{"compound": "AuCu3Pt2", "space_group": "P4/mmm", "method": "DFT-r2SCAN", "worst-axis ρ_0λ [×10⁻¹⁶ Ω m²]": 11.6}
{"compound": "Bi2CuZr6", "space_group": "P-62m", "method": "DFT-r2SCAN", "worst-axis ρ_0λ [×10⁻¹⁶ Ω m²]": 49.0}
{"compound": "InCuAu2", "space_group": "I-4m2", "method": "DFT-r2SCAN", "worst-axis ρ_0λ [×10⁻¹⁶ Ω m²]": 10.9}
{"compound": "Al2Ag6Mg3", "space_group": "P-1", "method": "DFT-r2SCAN", "worst-axis ρ_0λ [×10⁻¹⁶ Ω m²]": 19.3}
{"compound": "Au2PdCa5", "space_group": "Pbam", "method": "DFT-r2SCAN", "worst-axis ρ_0λ [×10⁻¹⁶ Ω m²]": 38.0}
{"compound": "Mg7Pr4Ge6", "space_group": "C2/m", "method": "DFT-r2SCAN", "worst-axis ρ_0λ [×10⁻¹⁶ Ω m²]": 57.4}
{"compound": "Ni5CoAs", "space_group": "P4/mmm", "method": "DFT-r2SCAN", "worst-axis ρ_0λ [×10⁻¹⁶ Ω m²]": 32.6}
{"compound": "Pt3TcLa2Si4", "space_group": "P-4m2", "method": "DFT-r2SCAN", "worst-axis ρ_0λ [×10⁻¹⁶ Ω m²]": 67.0}
{"compound": "CuPd8As2", "space_group": "Cm", "method": "DFT-r2SCAN", "worst-axis ρ_0λ [×10⁻¹⁶ Ω m²]": 24.4}
{"compound": "Au4La2Ca3", "space_group": "P21/c", "method": "DFT-r2SCAN", "worst-axis ρ_0λ [×10⁻¹⁶ Ω m²]": 36.3}
{"compound": "Zr6CN3", "space_group": "R3", "method": "DFT-r2SCAN", "worst-axis ρ_0λ [×10⁻¹⁶ Ω m²]": 20.4}
{"compound": "Mo6Ta2Ti", "space_group": "P-31m", "method": "DFT-r2SCAN", "worst-axis ρ_0λ [×10⁻¹⁶ Ω m²]": 9.21}
{"compound": "AuAg3Sc", "space_group": "Cm", "method": "DFT-r2SCAN", "worst-axis ρ_0λ [×10⁻¹⁶ Ω m²]": 18.4}
{"compound": "SnHfY", "space_group": "P4/nmm", "method": "DFT-r2SCAN", "worst-axis ρ_0λ [×10⁻¹⁶ Ω m²]": 69.6, "current spin polarisation P [%]": 2}
{"compound": "Sn2Ni2Gd", "space_group": "P4/nmm", "method": "DFT-r2SCAN", "worst-axis ρ_0λ [×10⁻¹⁶ Ω m²]": 17.6}
{"compound": "GaTi6C", "space_group": "R-3", "method": "DFT-r2SCAN", "worst-axis ρ_0λ [×10⁻¹⁶ Ω m²]": 29.2, "current spin polarisation P [%]": 24}
{"compound": "Ni3BAs", "space_group": "C2/m", "method": "DFT-r2SCAN", "worst-axis ρ_0λ [×10⁻¹⁶ Ω m²]": 21.9}
{"compound": "CoLaCa", "space_group": "C2/m", "method": "r2SCAN+rVV10", "worst-axis ρ_0λ [×10⁻¹⁶ Ω m²]": 56.8}
{"compound": "SnPd15Mg4", "space_group": "P4/mmm", "method": "DFT-r2SCAN", "worst-axis ρ_0λ [×10⁻¹⁶ Ω m²]": 16.3}
{"compound": "Rh2NbTi5", "space_group": "I4/mmm", "method": "DFT-r2SCAN", "worst-axis ρ_0λ [×10⁻¹⁶ Ω m²]": 17.3}
{"compound": "Mn2NiZnN", "space_group": "P4/mmm", "method": "DFT-r2SCAN", "worst-axis ρ_0λ [×10⁻¹⁶ Ω m²]": 28.8}
{"compound": "Mo3W5", "space_group": "P4/mmm", "method": "DFT-r2SCAN", "worst-axis ρ_0λ [×10⁻¹⁶ Ω m²]": 9.24}
{"compound": "GaNbPd2", "space_group": "P4/mmm", "method": "DFT-r2SCAN", "worst-axis ρ_0λ [×10⁻¹⁶ Ω m²]": 11.7}
{"compound": "Ge11Si18As3", "space_group": "P1", "method": "DFT-r2SCAN", "worst-axis ρ_0λ [×10⁻¹⁶ Ω m²]": 85.4}